DFT results

Calculations on the (121) surface plane of monoclinic AgIn4AlSe8 in P2 with r²SCAN+rVV10 (remark: may be polar) yield a surface energy σ of 0.50 J/m2. Calculations on the (013) surface plane of orthorhombic Er7Ni2Te2 in Imm2 (spin polarisation off) with r²SCAN+rVV10 yield a surface energy σ of 1.12 J/m2.